| compound | symmetry | method | unit cell volume [Å³] | number of atoms in the cell |
|---|---|---|---|---|
| CsCuCdSe2 | Cmme | DFT-PBEsol | 569.7 | 20 |